First-principles data

ZrHfRu2 [Fm-3m, #225] by r²SCAN => volume of the unit cell 273.5 Å³, number of formula units Z 4, volume per atom 17.09 Å³
Ba2NF [I4_1/amd, #141] by r2SCAN+rVV10 => volume of the unit cell 363.4 Å³, number of atoms in the cell 16
Y2Pt4PbGa [P-3m1] by r²SCAN => volume of the unit cell (Z = 1) 159.9 Å³, volume per atom 19.99 Å³
Y2O2(O2) [P3121] by B3LYP => volume of the unit cell (Z = 3) 236.5 Å³
CsPbO6I [P312, #149] by HSE => volume of the unit cell 174.4 Å³, number of atoms in the cell 9, volume per atom 19.37 Å³
B3Se2S [P-3m1, #164] by r2SCAN+rVV10 => volume of the unit cell 184.8 Å³, number of atoms in the cell 12
Sr2AgO2I [R-3m, #166] by GGA-PBEsol => volume of the unit cell (hexagonal axes, 18 atoms) 435.7 Å³, volume per atom 24.20 Å³
LaYLu2O6 [P-3m1] by SevenNet-0 (machine-learned potential) => volume of the unit cell (Z = 1) 155.6 Å³